formula & symmetry & method & electronic density of states at the Fermi level N(EF) [per eV per atom] \\
\hline
Ag3 Ba1 Mg1 & P6_3/mmc & r2SCAN & 0.44 \\